DFT results

At the PET-OMat-S (machine-learned potential) level, W4Ta7Mo5 [P-43m] shows a cell volume V of 269.1 Å³ and a number of atoms in the cell of 16.
At the DFT-r2SCAN level, Sc4Ni3Pb4 [R3] shows a cell volume V (hexagonal axes) of 742.8 Å³ and a number of atoms in the cell of 33.
At the MACE-MPA-0+D3(BJ) (machine-learned potential) level, Cd5Zn3Se8 [Cm] shows a cell volume V of 845.3 Å³ and a number of formula units Z of 2.
At the SCC-DFTB (tight binding) level, 2H-Si shows a cell volume V of 81.48 Å³, a number of atoms in the cell of 4 and a volume per atom of 20.37 Å³.
According to MACE-MPA-0 (machine-learned potential), Pd3Pt3GeSi2 [P-6] has a cell volume V (9 atoms) of 135.4 Å³ and a volume per atom of 15.05 Å³.
According to DFT-r2SCAN, Sr3Al2As3P [C2] has a cell volume V of 951.9 Å³ and a number of atoms in the cell of 36.
According to DFT-HSE06, InAs [P6_3/mmc] has a cell volume V of 92.64 Å³ and a number of atoms in the cell of 4.
According to r2SCAN+U, TiV2WO10 [P2_1] has a cell volume V (Z = 2) of 430.1 Å³.
At the DFT-PBEsol level, CuInW2O8 [C2/c] shows a cell volume V (Z = 4) of 550.9 Å³.
According to r2SCAN+rVV10, C8H4Br6 [P21/c] has a cell volume V of 595.8 Å³ and a number of atoms in the cell of 36.
At the optB86b-vdW level, Cs2SeBr6 [P-3m1] shows a cell volume V (Z = 1) of 308.2 Å³ and a volume per atom of 34.25 Å³.
According to Stillinger-Weber (force field), Cd3SeTe2 [I-4m2] has a cell volume V of 381.6 Å³, a number of formula units Z of 2 and a volume per atom of 31.80 Å³.
At the DFT-PBE level, In2AlN3 [P6_3mc] shows a cell volume V (12 atoms) of 172.4 Å³.
According to DFT-r2SCAN, WCu5 [Amm2] has a cell volume V of 148.8 Å³, a number of atoms in the cell of 12 and a volume per atom of 12.40 Å³.
According to PET-MAD-S 1.6 (machine-learned potential), BaMgCu2Al2 [P-3m1] has a cell volume V (Z = 1) of 128.3 Å³.
According to DFT (LDA), ZrTaMo2 [Fm-3m] has a cell volume V (16 atoms) of 265.9 Å³.
According to r2SCAN+rVV10, Co2Au2Se5 [Pm] has a cell volume V (72 atoms) of 1364 Å³ and a volume per atom of 18.95 Å³.
At the DFT-PBEsol level, RuPtAl2 [P4/mmm] shows a cell volume V (4 atoms) of 54.12 Å³ and a volume per atom of 13.53 Å³.
According to DFT-PBEsol, WAs [I4_1md] has a cell volume V of 128.3 Å³ and a number of formula units Z of 4.
According to DFT-r2SCAN, HfPdCu [I4mm] has a cell volume V of 95.41 Å³ and a number of atoms in the cell of 6.
According to DFT-r2SCAN, LaRh6Sb4 [P-6m2] has a cell volume V of 202.9 Å³ and a number of atoms in the cell of 11.
According to SevenNet-0+D3(BJ) (machine-learned potential), Mg2Zn3O5 [R3m] has a cell volume V (hexagonal axes) of 362.2 Å³ and a number of formula units Z of 3.
According to DFT-PBEsol, NaTl-type LiCd [Fd-3m] has a cell volume V (Z = 8) of 286.7 Å³.
At the PET-OMAD-S (machine-learned potential) level, Cs2AgSbI6 [P4/mmm] shows a cell volume V (10 atoms) of 421.2 Å³.